Computed values

When n-type carriers in Cd1 Mg1 Se1 Te1 [R3m] is calculated with HSE06 + SOC, the Seebeck coefficient S at T = 600 K and doping concentration 1e+18 cm⁻³ is -354 μV/K, the Seebeck coefficient S at T = 600 K and doping concentration 1e+19 cm⁻³ is -170 μV/K and the Seebeck coefficient S at T = 600 K and doping concentration 1e+20 cm⁻³ is -54 μV/K.

We ran r2SCAN on Ag3 La1 Y1 [Cmcm] and found that its optical absorption per unit volume of a small spherical particle in water between 400 and 700 nm is 36 μm²/μm³ and its optical absorption per unit volume of a small spherical particle in water between 700 and 1350 nm is 4.6 μm²/μm³.

We ran MACE-MPA-0 (machine-learned potential) on VFeGaC [P63mc] and found that its bulk modulus is 153 GPa.

We ran r2SCAN on As1 Cl6 Cu2 [C2/c] and found that its Curie point is 47 K, its mean-field transition temperature TMF is 123 K, its Curie-Weiss temperature θCW is 123 K and its magnon bandwidth is 266 meV.

We ran r2SCAN on Ca2 Mn1 P2 [Ibam] and found that its mean-field transition temperature TMF is 1060 K, its Curie-Weiss temperature θCW is -1150 K, its magnon bandwidth is 116 meV and its highest magnon speed is 52 km/s.

When Pd1 Si1 Sm1 [Pnma] is calculated with r2SCAN, the V/N is 19.6 Å^3/atom.

When Au1 Ni1 Sr1 Zn2 [Cmcm] is calculated with AM05, the V/N is 19.0 Å^3/atom.

We ran r2SCAN with HSE06 band edges on Si on O's site in monoclinic ZrO2 [P21/c] (site 4e at 0.43 0.17 0.66) (remark: further charges may be stable) and found that its zero-phonon line (ZPL) for hole capture at q = +2 is 2.88 eV, its lattice relaxation energy for hole capture by the +2 charge state is 1.00 eV, its average phonon energy ⟨ħω⟩ for hole trapping at a defect of charge +2 is 61 meV, its lower bound to the Huang-Rhys S factor for hole capture at a centre in charge state +2 is 16.2 and its PL peak position for radiative hole capture by the +2 charge state is 1.89 eV.

We ran DD-RSH-CAM on Cd vacancy in CdGaSbS [R3m] and found that its ε(-1/0) − Ev is 0.03 eV, its Ec − ε(-1/0) is 0.99 eV, its ε(-2/-1) − Ev is 0.12 eV and its Ec − ε(-2/-1) is 0.89 eV.

We ran HSE06+D3 on C5H5ClIN [P2_1/m] and found that its calculated band gap Eg is 3.07 eV.

We ran r2SCAN shifted to the HSE06 gap on K3 N3 Os1 [Cmcm] and found that its refractive index extrapolated to infinite wavelength is 1.91, its optical permittivity ε_opt is 3.65, its n at 589 nm is 1.97, its birefringence Δn at long wavelengths is 0.285, its birefringence at a wavelength of 589 nm is 0.313 and its Abbe number Vd is 21.

When Al1 Cu1 P4 Sn2 [Pc] is calculated with r2SCAN+rVV10, the theoretical density is 4.30 g/cm3 and the E_coh is 3.89 eV/atom.

We ran r2SCAN+D4 on Ge4Te3S [R3m] and found that its theoretical density is 5.46 g/cm3 and its formation energy ΔEcp relative to the most competing phases is 67 meV atom⁻¹.

When Au2 Br1 Cs4 H1 [P2/m] is calculated with HSE06, the calculated smallest direct gap is 2.89 eV, the calculated band gap including spin-orbit coupling is 2.82 eV and the calculated minimum direct band gap with spin-orbit coupling is 2.84 eV.

When Be1 F4 Mg1 [I4_1/a] (temperature: 300) is calculated with Boltzmann equation in PET-MAD, on a structure that the potential relaxed and DFT didn't, the average lattice thermal conductivity at 300 K from the Boltzmann transport equation with a machine-learned potential is 3.44 W/mK, the lattice contribution to the thermal conductivity at 300 K, maximum over all directions (Boltzmann transport, machine-learnt potential) is 4.13 W/mK, the MLIP-BTE phonon thermal conductivity at 300 K, minimised over all directions is 2.06 W/mK, the ratio of maximum to minimum directional lattice thermal conductivity at 300 K from the Boltzmann transport equation with a machine learning interatomic potential is 2.01, the isotropic average of κl at 300 K in the absence of isotopic disorder (MLFF-based Boltzmann transport calculation) is 3.45 W/mK and the phonon ⟨Γ/ω⟩ at 300 K (MLIP, BTE) is 3.70 %.

When a film of AuSn(10-11) on Hf2Ge(101) is calculated with r2SCAN+rVV10, the work of separation (WoS) is 2.82 J/m2, the shortest film–substrate distance is 2.58 Å and the contact potential is 1.07 eV.

When B2AsSb [R3m] is calculated with HSE06, the calculated band gap Eg is 1.28 eV.

When p-type carriers in Mg1 S2 [Pa-3] is calculated with r2SCAN + SOC, the Seebeck coefficient S at T = 600 K and doping concentration 1e+18 cm⁻³ is 727 μV/K, the Seebeck coefficient S at T = 600 K and doping concentration 1e+19 cm⁻³ is 529 μV/K, the Seebeck coefficient S at T = 600 K and doping concentration 1e+20 cm⁻³ is 331 μV/K and the Seebeck coefficient S at T = 600 K and doping concentration 1e+21 cm⁻³ is 142 μV/K.

When ZrPd6Au2 [P42/mnm] is calculated with r2SCAN, the electric field gradient Vzz at Zr is -0.81 ×10²¹ V/m², the Zr quadrupolar coupling constant CQ (absolute value) is 3.46 MHz and the maximum zirconium nuclear quadrupole resonance (NQR) frequency is 1.03 MHz.

When Au2 Ho7 Te2 [C2/m] is calculated with r2SCAN, the interband imaginary permittivity ε″ at 3 eV is 6.9 and the interband imaginary permittivity ε″ at 5 eV is 8.0.

We ran r2SCAN on Ca2 Cu3 Ir1 Sn4 [P-4m2] and found that its spectral position of the reflectivity minimum is 420 nm and its reflectivity at the dip wavelength is 45 %.

We ran r2SCAN on Mn1 Ni5 [Amm2] and found that its plasma frequency is 5.65 eV, its root mean square (RMS) electron velocity on the Fermi surface is 3.90 ×10⁵ m/s, its ρλ is 8.19 ×10⁻¹⁶ Ω m², its lowest plasma frequency ωp is 5.17 eV, its largest intraband plasma frequency is 6.37 eV and its figure of merit ρλ along the optimal transport axis is 5.80 ×10⁻¹⁶ Ω m².

When In1 Na1 Te2 [I4/mcm] (r2SCAN+rVV10 optimized structure) is calculated with B3LYP, the calculated band gap Eg is 1.65 eV.

We ran HSE06 on B2 Ca1 O6 Sr2 [C2/m] and found that its optical permittivity ε_opt is 2.94, its refractive index is 1.71, its birefringence is 0.081, its reflectivity below the band gap is 0.069 and its electronic polarizability αe is 12.9 Å³ per formula unit.

We ran r2SCAN+rVV10 with HSE06 band edges on substitutional Li on the Hg site in Cd3 Hg1 Te4 [I-42m] and found that its ε(-1/0) − Ev is 0.04 eV and its Ec − ε(-1/0) is 1.11 eV.

When Cd2 In1 Pd3 [Cmmm] is calculated with r2SCAN, the electric field gradient Vzz at Cd is -0.61 ×10²¹ V/m², the electric field gradient asymmetry η at the cadmium nucleus is 0.82, the electric field gradient Vzz at In is -1.98 ×10²¹ V/m², the electric field gradient asymmetry η at the indium nucleus is 0.20, the In quadrupolar coupling constant CQ (absolute value) is 36.9 MHz and the maximum indium nuclear quadrupole resonance (NQR) frequency is 6.13 MHz.

When Sc4PtCu2Al [R-3m] is calculated with r2SCAN, the Al 3p PDOS per atom integrated over occupied states is 2.8 and the Al 3p-band center vs. EF (occupied states) is -2.28 eV.

We ran r2SCAN on F13 In1 Sb4 [I-4] and found that its electron DOS effective mass is 1.4 m₀, its effective conduction band density of states (300 K) is 4.2e+19 per cm³, its splitting between the lowest and second-lowest conduction bands is 0.32 eV, its hole eff. mass is 15 m₀, its density of states effective mass of holes is 11 m₀ and its VB effective density of states at 300 K is 9.4e+20 per cm³.

We ran r2SCAN+rVV10 on La6GeSi2Br3 [C2/m] and found that its energy width ΔE of the hyperbolic window is 0.00 eV and its mean imaginary part of the interband dielectric function from 800 to 2500 nm is 5.3.

When substitutional Zr on the Y site in X1 phase Y2SiO5 (reduced coordinates (0.03, 0.13, 0.23), position 4e) is calculated with HSE06, the ε(0/+1) − Ev is 5.20 eV, the Ec − ε(0/+1) is 1.32 eV, the ε(-1/0) − Ev is 5.77 eV and the Ec − ε(-1/0) is 0.75 eV.

When Na2TeO3 [P321] is calculated with PBEsol (remark: without LO-TO splitting), the highest-frequency Γ mode without LO–TO splitting is 742 cm⁻¹.

When Cu1 Ge3 La2 Pd4 [P-4m2] is calculated with r2SCAN, the shear elastic modulus is 28.1 GPa, the Young's modulus is 78.2 GPa, the Poisson's ratio ν is 0.39, the theoretical density is 8.53 g/cm3, the incompressibility K is 117 GPa and the universal anisotropy index A^U is 1.8.